First-principles data

Ca₃VN₃(100) on a Lu₂O₃(100) substrate was studied in r2SCAN+rVV10 with HSE06 band edges, where its ΔEv (Ca₃VN₃ relative to Lu₂O₃) equals 3.04 eV and its ΔEc (Ca₃VN₃ relative to Lu₂O₃) equals -0.765 eV. Sc₂O₂S(0001) on a Rb₂Se(111) substrate was studied in r2SCAN+rVV10 with HSE06 band edges, where its ΔEv (Sc₂O₂S relative to Rb₂Se) equals -0.743 eV and its ΔEc (Sc₂O₂S relative to Rb₂Se) equals -0.131 eV.